compound & space group & system & method & remark & result & observed \\
\hline
CuNi$_{2}$Hf$_{3}$ & Cmmm & - & DFT-r2SCAN & - & energy above the convex hull 106 meV atom⁻¹; cohesive energy 5.67 eV atom⁻¹; D(E$_{F}$) 0.89 per eV per atom; band value of the electronic specific heat coefficient 12.54 mJ/(mol K²); density 12.36 g/cm3; ΔE$_{f}$ with SOC -0.294 eV atom⁻¹ & - \\
Np$_{3}$NaRb$_{4}$Se$_{8}$ & R$\bar{3}$m & - & r2SCAN+rVV10 & - & energy above the convex hull 17 meV atom⁻¹; cohesive energy 4.19 eV atom⁻¹; D(E$_{F}$) 0.30 per eV per atom; band value of the electronic specific heat coefficient 11.2 mJ/(mol K²); density 5.69 g/cm3; ΔE$_{f}$ with SOC -1.625 eV atom⁻¹ & - \\
Hf2MoSn & P4/mmm & - & DFT-r2SCAN & - & energy above the convex hull 30 meV atom⁻¹; cohesive energy 5.71 eV atom⁻¹; D(E$_{F}$) 0.38 per eV per atom; band value of the electronic specific heat coefficient 3.64 mJ/(mol K²); density 12 g/cm3; ΔE$_{f}$ with SOC -0.309 eV atom⁻¹ & - \\
Al$_{4}$SnNi$_{7}$ & P$\bar{3}$m1 & - & PBEsol+DMFT & - & Sommerfeld coefficient γ 15.19 mJ/(mol K²) & - \\
Mo$_{14}$TaHf & Cmmm & - & DFT-r2SCAN & - & energy above the convex hull 18 meV atom⁻¹; cohesive energy 5.87 eV atom⁻¹; D(E$_{F}$) 0.50 per eV per atom; band value of the electronic specific heat coefficient 18.7 mJ/(mol K²); density 11.03 g/cm3; ΔE$_{f}$ with SOC -0.052 eV atom⁻¹ & - \\
NiPb$_{2}$N$_{2}$ & Fmmm & - & PBEsol+DMFT & - & Sommerfeld coefficient γ 13.930 mJ/(mol K²) & - \\
SnHgAg$_{2}$Se$_{2}$S$_{2}$ & C2 & - & r2SCAN+rVV10 & - & phonon entropy S$_{ph}$(50 K) 89.6 J/(mol K); phonon entropy S$_{ph}$(100 K) 169.6 J/(mol K); phonon entropy S$_{ph}$(200 K) 281.6 J/(mol K); phonon entropy S$_{ph}$(298 K) 355.2 J/(mol K); phonon entropy S$_{ph}$(600 K) 490.4 J/(mol K); phonon entropy S$_{ph}$(1000 K) 591.2 J/(mol K) & - \\
a-Ta$_{2}$O$_{5}$-TiO$_{2}$-ZrO$_{2}$-Y$_{2}$O$_{3}$ (35.1 mol% ZrO$_{2}$, 20.1 mol% Ta$_{2}$O$_{5}$ and 9.7 mol% Y$_{2}$O$_{3}$, balance TiO$_{2}$) & - & - & r2SCAN+rVV10 & a learned potential made the glass & S$_{vib}$(300 K) 2.30 k_B per atom; vibrational zero-point energy 70.5 meV atom⁻¹ & - \\
Li$_{13}$Si$_{4}$ & Pbam & - & DFT-r2SCAN & - & energy above the convex hull 0.0 meV atom⁻¹; cohesive energy 2.57 eV atom⁻¹; D(E$_{F}$) 0.12 per eV per atom; band value of the electronic specific heat coefficient 4.6 mJ/(mol K²); density 1.27 g/cm3 & density = 1.24 g/cm³ \\
Ti3VAl2N2 & P3m1 & - & DFT-r2SCAN & - & cohesive energy 5.62 eV atom⁻¹; D(E$_{F}$) 0.43 per eV per atom; band value of the electronic specific heat coefficient 8.16 mJ/(mol K²); density 4.51 g/cm3 & - \\
AlCoFe$_{2}$C & P4/mmm & under 3 GPa pressure & PBEsol+DMFT & - & Sommerfeld coefficient γ 28.215 mJ/(mol K²) & - \\
CuCo4InSe8 & F-43m & - & DFT-r2SCAN & - & phonon entropy S$_{ph}$(50 K) 34 J/(mol K); phonon entropy S$_{ph}$(100 K) 127 J/(mol K); phonon entropy S$_{ph}$(200 K) 304 J/(mol K); phonon entropy S$_{ph}$(298 K) 427 J/(mol K); phonon entropy S$_{ph}$(600 K) 662 J/(mol K); phonon entropy S$_{ph}$(1000 K) 837 J/(mol K) & - \\
Ga$_{6}$Fe$_{6}$La & Immm & - & DFT-r2SCAN & - & energy above the convex hull 77 meV atom⁻¹; cohesive energy 3.98 eV atom⁻¹; D(E$_{F}$) 0.61 per eV per atom; band value of the electronic specific heat coefficient 18.7 mJ/(mol K²); density 7.68 g/cm3 & - \\
Ge$_{2}$AsTe$_{3}$ & Immm & - & r2SCAN+rVV10 & - & energy above the convex hull 109 meV atom⁻¹; cohesive energy 3.06 eV atom⁻¹; D(E$_{F}$) 0.46 per eV per atom; band value of the electronic specific heat coefficient 6.54 mJ/(mol K²); density 6.52 g/cm3; ΔE$_{f}$ with SOC 0.065 eV atom⁻¹ & - \\
Ti$_{6}$O$_{2}$N & P4$_{2}$/mnm & - & PBEsol+DMFT & - & Sommerfeld coefficient γ 15.354 mJ/(mol K²) & - \\
Bi$_{2}$SnIn & Fm$\bar{3}$m & - & r2SCAN+rVV10 & - & energy above the convex hull 164 meV atom⁻¹; cohesive energy 2.66 eV atom⁻¹; D(E$_{F}$) 0.63 per eV per atom; band value of the electronic specific heat coefficient 5.96 mJ/(mol K²); density 9.43 g/cm3; ΔE$_{f}$ with SOC 0.141 eV atom⁻¹ & - \\
Mg2GeSiN4 & Pmn21 & - & DFT-r2SCAN & - & phonon entropy S$_{ph}$(50 K) 2.4 J/(mol K); phonon entropy S$_{ph}$(100 K) 14.4 J/(mol K); phonon entropy S$_{ph}$(200 K) 55.2 J/(mol K); phonon entropy S$_{ph}$(298 K) 98.4 J/(mol K); phonon entropy S$_{ph}$(600 K) 206.4 J/(mol K); phonon entropy S$_{ph}$(1000 K) 300.0 J/(mol K) & - \\
Fr$_{4}$Br$_{3}$Cl & Pm$\bar{3}$m & - & r2SCAN+rVV10 & - & C$_{V}$ at 50 K 156.0 J/(mol K); C$_{V}$ at 100 K 186.4 J/(mol K); C$_{V}$ at 200 K 196.0 J/(mol K); C$_{V}$ at 298 K 197.6 J/(mol K); C$_{V}$ at 600 K 199.2 J/(mol K); C$_{V}$ at 1000 K 199.2 J/(mol K) & - \\
MnNiP & P21/m & - & DFT-r2SCAN & - & energy above the convex hull 0.0 meV atom⁻¹; cohesive energy 4.39 eV atom⁻¹; D(E$_{F}$) 0.38 per eV per atom; band value of the electronic specific heat coefficient 2.67 mJ/(mol K²); density 6.65 g/cm3 & - \\
Mg8Pt2Ag & Imm2 & - & DFT-r2SCAN & - & energy above the convex hull 53 meV atom⁻¹; cohesive energy 2.98 eV atom⁻¹; D(E$_{F}$) 0.35 per eV per atom; band value of the electronic specific heat coefficient 9.1 mJ/(mol K²); density 5.50 g/cm3; ΔE$_{f}$ with SOC -0.428 eV atom⁻¹ & - \\
PdRh$_{2}$Sc$_{4}$ & R$\bar{3}$m & - & DFT-r2SCAN & - & energy above the convex hull 36 meV atom⁻¹; cohesive energy 5.30 eV atom⁻¹; D(E$_{F}$) 0.51 per eV per atom; band value of the electronic specific heat coefficient 8.47 mJ/(mol K²); density 6.19 g/cm3 & - \\
Rh$_{6}$Ta$_{2}$B & Fm$\bar{3}$m & - & DFT-r2SCAN & - & energy above the convex hull 3 meV atom⁻¹; cohesive energy 6.71 eV atom⁻¹; D(E$_{F}$) 0.53 per eV per atom; band value of the electronic specific heat coefficient 11.25 mJ/(mol K²); density 13.32 g/cm3; ΔE$_{f}$ with SOC -0.626 eV atom⁻¹ & - \\
IrCu$_{2}$O$_{5}$ & C2/c & - & DFT-r2SCAN & - & phonon entropy S$_{ph}$(50 K) 8.8 J/(mol K); phonon entropy S$_{ph}$(100 K) 34.4 J/(mol K); phonon entropy S$_{ph}$(200 K) 96.8 J/(mol K); phonon entropy S$_{ph}$(298 K) 152.0 J/(mol K); phonon entropy S$_{ph}$(600 K) 272.0 J/(mol K); phonon entropy S$_{ph}$(1000 K) 369.6 J/(mol K) & - \\
Co$_{2}$YGe$_{2}$ & I4/mmm & - & DFT-r2SCAN & - & C$_{V}$ at 50 K 27.5 J/(mol K); C$_{V}$ at 100 K 71.0 J/(mol K); C$_{V}$ at 200 K 105.5 J/(mol K); C$_{V}$ at 298 K 115.5 J/(mol K); C$_{V}$ at 600 K 122.5 J/(mol K); C$_{V}$ at 1000 K 124.0 J/(mol K) & - \\